Calculated properties

Rb2NaAlAs2 in #72, for T = 300 K by r2SCAN+rVV10 => median speed (heat carriers along the worst direction) 1.2 km/s, median lifetime (heat carriers along the worst direction) 16 ps
Zn2Sn2Sb3As in C2, holes by r2SCAN + spin-orbit coupling (remark: The undoped crystal's own electrons and holes change the coefficient by 10 μV/K or more up to 10¹⁸ per cm³ at 300 K, up to 10¹⁹ at 600 K and up to 10²⁰ at 900 K, and the second set's often at heavier doping and lower temperature too. Those values, of which some even have their sign reversed, hang on the gap, and on giving electrons and holes the same relaxation time. r2SCAN usually makes a gap too narrow. HSE06 gives these bands a gap of 0.35 eV) => highest power factor over relaxation time (with a coefficient of at least 100 microvolt per K, 300 K) 3.9 ×10¹⁰ W/(m K² s), highest power factor over relaxation time (with a coefficient of at least 100 microvolt per K, 600 K) 14 ×10¹⁰ W/(m K² s), highest power factor over relaxation time (with a coefficient of at least 100 microvolt per K, 900 K) 33 ×10¹⁰ W/(m K² s)
beryllium tungstate in #88 by r2SCAN+U => energy of formation -2.3 eV per atom
SrZnV(PO4)2 in #2 by r2SCAN+U => largest spin moment within a sphere 2.23 μB